formula; space group; case; functional; remark; result
orthorhombic SrSnO3; Cmcm, No. 63; F atom occupying an O lattice site (FO), crystallographic site 4c, frac. coords. [0, 0.93, 0.25]; r2SCAN with HSE06 band edges; further charges may be stable; "number of unpaired electrons in the +1 charge state 0.00; number of unpaired electrons in the 0 charge state 1"
CsPrS2; R-3m; S vacancy; r2SCAN+rVV10 with HSE06 band edges; further charges may be stable; "number of unpaired electrons in the +2 charge state 0.00; number of unpaired electrons in the +1 charge state 1"
monoclinic Ga3AlN4; Pm, No. 6; N self-interstitial (N_i); r2SCAN with HSE06 band edges; further charges may be stable; "number of unpaired electrons in the +3 charge state 0.00; number of unpaired electrons in the +2 charge state 1; number of unpaired electrons in the +1 charge state 2; number of unpaired electrons in the 0 charge state 1; number of unpaired electrons in the -1 charge state 0.00"
tetragonal CuMg2AlSe4; I-42m, No. 121; F atom occupying a Se lattice site (FSe); r2SCAN with HSE06 band edges; -; "number of unpaired electrons in the +1 charge state 0.00; number of unpaired electrons in the 0 charge state 1; number of unpaired electrons in the -1 charge state 0.00"